Calculations on IrPt<sub>2</sub>Te<sub>6</sub> (P-31m) with r2SCAN+rVV10 yield a shortest Ir–Te bond length of 2.65 angstrom and a shortest Pt–Te bond length of 2.70 angstrom.
With r2SCAN+rVV10, we obtain for CrPbO<sub>4</sub> (I4<sub>1</sub>/amd) a net magnetic moment μ of 0.0 μB/atom.
With DFT (r2SCAN), we obtain for La2ScPd4Sb3 (P-4m2) an optical absorption per unit volume of a small spherical particle in water between 400 and 700 nm of 16 μm²/μm³ and an optical absorption per unit volume of a small spherical particle in water between 700 and 1350 nm of 5.9 μm²/μm³.
Calculations on SnNiCu<sub>2</sub>O<sub>4</sub> (P2/m) (two-up, two-down spin sequence) with hybrid DFT (HSE06) yield a calculated energy band gap of 2.0 eV.
With r2SCAN+rVV10, we obtain for Bi<sub>2</sub>AsS<sub>2</sub> (C2/m) a modulus of rigidity of 22.7 GPa, an E of 57.0 GPa, a Poisson's ratio of 0.25, a crystal density of 7.19 g/cm^3, a bulk modulus of 37.3 GPa and an A<sub>U</sub> of 1.2.
Calculations on GaInCaO<sub>4</sub> (Cmcm) with DFT (r2SCAN) (remark: without LO-TO splitting) yield a highest optical phonon frequency at Γ of 701 cm⁻¹.
Calculations on Rh<sub>5</sub>Ni<sub>12</sub>Fe (Cmmm) with DFT (r2SCAN) yield a worst-axis resistivity scaling figure of merit ρ<sub>0</sub> × λ of 11.4 ×10⁻¹⁶ Ω m² and a degree of transport spin polarisation of 41 %.
Calculations on Nb on W's site next to O on S's site in 2H-WS2 (P63/mmc) with DFT (r2SCAN) yield a lowest energy found at a separation of 3.96 Å relative to the nearest-neighbor pair (charge state -1) of 0.17 eV, a lowest energy found at a separation of 4.6 Å relative to the nearest-neighbor pair (charge state -1) of 0.21 eV and a lowest energy found at a separation of 5.06 Å relative to the nearest-neighbor pair (charge state -1) of 0.15 eV.
With DD-RSH-CAM, we obtain for Sb<sub>4</sub>TeSe<sub>3</sub>Cl<sub>4</sub> (P3m1) ((0001)-plane biaxial strain: -0.8%) (remark: doubtful: the k-points may have missed a band edge, or a crossing of bands) a calculated energy band gap of 1.8 eV.
With r2SCAN+rVV10, we obtain for Cr<sub>2</sub>AlC(0001) on Pd<sub>2</sub>Si(11-21) an ideal work of separation (W<sub>sep</sub>) of 4.37 J/m^2, a shortest nearest-neighbor distance across the interface of 2.38 angstrom and a V<sub>CPD</sub> of -0.31 eV.
With DFT (r2SCAN), we obtain for Au<sub>3</sub>Cr (P6<sub>3</sub>/mmc) an E<sub>f</sub> of -0.1 eV per atom.
Calculations on Ni<sub>3</sub>N(0001) on CdO(100) with r2SCAN+rVV10 (remark: this method failed a lab check: work of separation) yield an ideal work of separation (W<sub>sep</sub>) of 1.90 J/m^2.
Calculations on Sn<sub>6</sub>AgNi<sub>2</sub> (C2/m) ((001)-plane biaxial strain: +1.5%) with DFT-PBEsol yield a mean atomic volume of 21 Å3/atom.
Calculations on TiY<sub>4</sub>Sb<sub>5</sub> (P-3m1) with r2SCAN+rVV10 yield a crystal density of 5.95 g/cm^3, an E<sub>hull</sub> (compound itself excluded from the hull) of 124 meV atom⁻¹, an atomisation energy per atom of 4.74 eV per atom and a N(E<sub>F</sub>) of 0.17 per eV per atom.
With DFT (r2SCAN), we obtain for Al<sub>2</sub>AgY<sub>3</sub> (P4/mmm) a bare plasma frequency ω<sub>pl</sub> of 3.04 eV, a root mean square (RMS) electron velocity on the Fermi surface of 3.74 ×10⁵ m/s, a product of resistivity and mean free path of 22.4 ×10⁻¹⁶ Ω m², a min. plasma freq. of 2.99 eV, an ω<sub>p</sub>,max of 3.15 eV and a resistivity × MFP along the best axis of 21.3 ×10⁻¹⁶ Ω m².
With DFT-PBEsol, we obtain for Zr at the Pt position in MnP-type PtSi (1-in-16 replacement) a N(E) within ~0.4 eV of E<sub>F</sub> of 0.294 states/eV per atom.
Calculations on H<sub>6</sub>NiPt (R-3, No. 148) with mBEEF yield a N(E) within ~0.2 eV of E<sub>F</sub> of 0.150 states/eV per atom.
Calculations on AgAsS<sub>2</sub> (R-3) with DFT (r2SCAN) yield a modulus of rigidity of 13.6 GPa, an E of 35.8 GPa, a Poisson's ratio of 0.32, a crystal density of 4.64 g/cm^3, a bulk modulus of 27.8 GPa and an A<sub>U</sub> of 1.5. Experimentally, it has a density of 4.7 g/cm³ (trechmannite).
Calculations on Bi<sub>2</sub>PtSr<sub>3</sub> (Pnma) with hybrid DFT (HSE06) yield a calculated direct band gap of 0.22 eV, a calculated E<sub>gap</sub> with SO coupling of 0.13 eV and a calculated direct band gap with SOC of 0.13 eV.
Calculations on Ca2As (I4/mmm) with r2SCAN+rVV10 yield an elastic modulus c<sub>11</sub> of 78.5 GPa, an elastic modulus c<sub>12</sub> of 12.1 GPa, an elastic modulus c<sub>13</sub> of 21.7 GPa, an elastic modulus c<sub>33</sub> of 123 GPa, an elastic modulus c<sub>44</sub> of 33.5 GPa and an elastic modulus c<sub>66</sub> of 36.8 GPa.
With hybrid DFT (HSE06), we obtain for an O monovacancy in ordered In<sub>1.5</sub>Ga<sub>0.5</sub>O<sub>3</sub> (R-3) (crystallographic site 18f, atomic coordinates (0.02, 0.2, 0.4)) (remark: further charges may be stable) a (2+/+) CTL above the VBM of 2.79 eV, a (2+/+) CTL below the CBM of 0.20 eV, a (+/0) CTL above the VBM of 2.82 eV and a (+/0) CTL below the CBM of 0.18 eV.
With r2SCAN+U, we obtain for RuNi<sub>2</sub>CaO<sub>6</sub> (R3) a hull distance of 77 meV atom⁻¹ and a crystal density of 5.41 g/cm^3.
Calculations on AuAgScY (P4mm) with DFT (r2SCAN) yield an interband contribution to ε<sub>2</sub> at 0.5 eV of 86, an interband contribution to ε<sub>2</sub> at 0.75 eV of 48, an interband contribution to ε<sub>2</sub> at 1 eV of 19, an interband contribution to ε<sub>2</sub> at 1.25 eV of 9.7, an interband contribution to ε<sub>2</sub> at 1.5 eV of 8.1 and an interband contribution to ε<sub>2</sub> at 2 eV of 7.0.
With DFT-PBEsol, we obtain for HfTiCoIn (P4mm) (remark: doubtful) a net magnetic moment μ of 0.2 μB/atom.
With hybrid DFT (HSE06), we obtain for Cs2IrBr4Cl2 (I4/mmm) a largest sphere-integrated Ir moment magnitude of 0.61 μB.
Calculations on S at the O position in C<sub>20</sub>H<sub>14</sub>O<sub>2</sub> (P-1) with r2SCAN+rVV10 with HSE06 band edges yield a zero-phonon energy for electron capture at a centre of charge +1 of 3.18 eV, a d<sub>FC</sub> (electron capture, initial charge state +1) of 0.14 eV, a photoluminescence peak energy for radiative recombination of a conduction-band electron with the defect in charge state +1 of 3.04 eV and an emission bandwidth at room temperature for electron capture by a center of charge +1 of 0.20 eV.
Calculations on Zn2CoAsO6 (C2/c) with r2SCAN+U yield an electron m* at 17° relative to [101] of 2.6 m_0, an electron m* at 18° relative to [10−1] of 6.3 m_0 and an electron effective mass m<sub>e</sub>* along the b direction of 6.5 m_0.
Calculations on HfGa<sub>2</sub>F<sub>6</sub> (P4<sub>2</sub>/mnm) with r2SCAN+rVV10 yield a hull distance of 227 meV atom⁻¹, an atomisation energy per atom of 4.94 eV per atom, a crystal density of 4.38 g/cm^3 and a spin-orbit-corrected formation energy per atom of -2.931 eV per atom.
With DFT (r2SCAN), we obtain for Na<sub>3</sub>POS<sub>3</sub> (Cmc2<sub>1</sub>) (T = 300 K) a median group velocity v<sub>g</sub> of the heat carriers of 2.3 km s⁻¹.
Calculations on Li at the Be position in zincblende BeS (under the most favorable growth conditions for the defect) with r2SCAN with HSE06 band edges (remark: further charges may be stable) yield a defect formation energy E^f for a mid-gap Fermi level of 0.38 eV.
Calculations on LaCo2Cu3 (P6/mmm) with DFT (r2SCAN) yield a mean atomic volume of 15 Å3/atom.
With DFT (r2SCAN), we obtain for ReYLi<sub>2</sub>N<sub>4</sub> (C2) an electron m* at 22° relative to the a–b plane normal of 1.2 m_0, an electron effective mass m<sub>e</sub>* along the b direction of 1.4 m_0 and an electron m* at 2° relative to [10−1] of 2.4 m_0.